Simulation summary

- Rh2CaO4 (space group Fd-3m, #227): r²SCAN vibrational free energy (50 K) 69 meV/atom, vibrational free energy (100 K) 68 meV/atom, vibrational free energy (200 K) 61 meV/atom, vibrational free energy (298 K) 46 meV/atom, vibrational free energy (600 K) -33 meV/atom, vibrational free energy (1000 K) -194 meV/atom
- suzukiite (VBaSi2O7): r²SCAN+U vibrational free energy (50 K) 86 meV/atom, vibrational free energy (100 K) 84 meV/atom, vibrational free energy (200 K) 76 meV/atom, vibrational free energy (298 K) 61 meV/atom, vibrational free energy (600 K) -16 meV/atom, vibrational free energy (1000 K) -171 meV/atom
- CsC2N5 (space group C2/c, #15): r²SCAN vibrational free energy (50 K) 115 meV/atom, vibrational free energy (100 K) 111 meV/atom, vibrational free energy (200 K) 96 meV/atom, vibrational free energy (298 K) 76 meV/atom, vibrational free energy (600 K) -16 meV/atom, vibrational free energy (1000 K) -185 meV/atom
- AgXe2F10P (space group I4/mcm, #140): r²SCAN+rVV10 vibrational free energy (50 K) 54 meV/atom, vibrational free energy (100 K) 49 meV/atom, vibrational free energy (200 K) 31 meV/atom, vibrational free energy (298 K) 4 meV/atom, vibrational free energy (600 K) -116 meV/atom, vibrational free energy (1000 K) -330 meV/atom
- CuGa5O8 (space group F-43m): r²SCAN vibrational free energy (50 K) 67 meV/atom, vibrational free energy (100 K) 65 meV/atom, vibrational free energy (200 K) 57 meV/atom, vibrational free energy (298 K) 41 meV/atom, vibrational free energy (600 K) -42 meV/atom, vibrational free energy (1000 K) -209 meV/atom
- ordered In0.5Al0.5S (space group C2/m, #12): r²SCAN+rVV10 vibrational free energy (50 K) 38 meV/atom, vibrational free energy (100 K) 33 meV/atom, vibrational free energy (200 K) 12 meV/atom, vibrational free energy (298 K) -19 meV/atom, vibrational free energy (600 K) -153 meV/atom, vibrational free energy (1000 K) -390 meV/atom
- ZnCaAsF (space group P4/nmm, #129): r²SCAN vibrational free energy (50 K) 33 meV/atom, vibrational free energy (100 K) 30 meV/atom, vibrational free energy (200 K) 13 meV/atom, vibrational free energy (298 K) -15 meV/atom, vibrational free energy (600 K) -143 meV/atom, vibrational free energy (1000 K) -372 meV/atom
- Ba2SrCaO4 (space group P2/m): r²SCAN vibrational free energy (50 K) 36 meV/atom, vibrational free energy (100 K) 33 meV/atom, vibrational free energy (200 K) 16 meV/atom, vibrational free energy (298 K) -11 meV/atom, vibrational free energy (600 K) -136 meV/atom, vibrational free energy (1000 K) -361 meV/atom
- AlHg2CuTe4 (space group Pmn21, #31): r²SCAN+rVV10 vibrational free energy (50 K) 20 meV/atom, vibrational free energy (100 K) 12 meV/atom, vibrational free energy (200 K) -18 meV/atom, vibrational free energy (298 K) -60 meV/atom, vibrational free energy (600 K) -232 meV/atom, vibrational free energy (1000 K) -520 meV/atom
- BaRu2O6 (space group P-31m): r²SCAN vibrational free energy (50 K) 65 meV/atom, vibrational free energy (100 K) 63 meV/atom, vibrational free energy (200 K) 52 meV/atom, vibrational free energy (298 K) 34 meV/atom, vibrational free energy (600 K) -57 meV/atom, vibrational free energy (1000 K) -233 meV/atom
- Zn2Co3O8 (space group P-1): r²SCAN+U vibrational free energy (50 K) 77 meV/atom, vibrational free energy (100 K) 76 meV/atom, vibrational free energy (200 K) 69 meV/atom, vibrational free energy (298 K) 56 meV/atom, vibrational free energy (600 K) -17 meV/atom, vibrational free energy (1000 K) -168 meV/atom
- Zn3BeS4 (space group R3m): r²SCAN vibrational free energy (50 K) 47 meV/atom, vibrational free energy (100 K) 44 meV/atom, vibrational free energy (200 K) 31 meV/atom, vibrational free energy (298 K) 9 meV/atom, vibrational free energy (600 K) -100 meV/atom, vibrational free energy (1000 K) -302 meV/atom
- BaAl2O7B2 (space group R32, #155): r²SCAN vibrational free energy (50 K) 98 meV/atom, vibrational free energy (100 K) 96 meV/atom, vibrational free energy (200 K) 87 meV/atom, vibrational free energy (298 K) 72 meV/atom, vibrational free energy (600 K) -5 meV/atom, vibrational free energy (1000 K) -157 meV/atom
- Gd2OS2 (space group P21/c): r²SCAN vibrational free energy (50 K) 40 meV/atom, vibrational free energy (100 K) 37 meV/atom, vibrational free energy (200 K) 21 meV/atom, vibrational free energy (298 K) -5 meV/atom, vibrational free energy (600 K) -125 meV/atom, vibrational free energy (1000 K) -342 meV/atom
- Ag2CrO4 (space group Fd-3m): r²SCAN vibrational free energy (50 K) 57 meV/atom, vibrational free energy (100 K) 53 meV/atom, vibrational free energy (200 K) 36 meV/atom, vibrational free energy (298 K) 10 meV/atom, vibrational free energy (600 K) -106 meV/atom, vibrational free energy (1000 K) -315 meV/atom
- CuZn2F8 (space group C2/m): r²SCAN vibrational free energy (50 K) 50 meV/atom, vibrational free energy (100 K) 48 meV/atom, vibrational free energy (200 K) 37 meV/atom, vibrational free energy (298 K) 16 meV/atom, vibrational free energy (600 K) -86 meV/atom, vibrational free energy (1000 K) -279 meV/atom
- ScSrSi4N7 (space group P63mc, #186): r²SCAN vibrational free energy (50 K) 97 meV/atom, vibrational free energy (100 K) 96 meV/atom, vibrational free energy (200 K) 91 meV/atom, vibrational free energy (298 K) 81 meV/atom, vibrational free energy (600 K) 19 meV/atom, vibrational free energy (1000 K) -114 meV/atom
- CoHoSi2 (space group Cmcm, #63): r²SCAN vibrational free energy (50 K) 42 meV/atom, vibrational free energy (100 K) 39 meV/atom, vibrational free energy (200 K) 24 meV/atom, vibrational free energy (298 K) 0.0 meV/atom, vibrational free energy (600 K) -115 meV/atom, vibrational free energy (1000 K) -327 meV/atom
- ordered Sn0.75Ge0.25S (space group Pm, #6): r²SCAN+rVV10 vibrational free energy (50 K) 28 meV/atom, vibrational free energy (100 K) 23 meV/atom, vibrational free energy (200 K) 0.0 meV/atom, vibrational free energy (298 K) -34 meV/atom, vibrational free energy (600 K) -179 meV/atom, vibrational free energy (1000 K) -432 meV/atom
- Cu8O7 (space group I-4m2, #119): r²SCAN vibrational free energy (50 K) 58 meV/atom, vibrational free energy (100 K) 55 meV/atom, vibrational free energy (200 K) 44 meV/atom, vibrational free energy (298 K) 24 meV/atom, vibrational free energy (600 K) -74 meV/atom, vibrational free energy (1000 K) -261 meV/atom
- β-AlLiH4: r²SCAN+rVV10 vibrational free energy (50 K) 146 meV/atom, vibrational free energy (100 K) 145 meV/atom, vibrational free energy (200 K) 139 meV/atom, vibrational free energy (298 K) 130 meV/atom, vibrational free energy (600 K) 76 meV/atom, vibrational free energy (1000 K) -38 meV/atom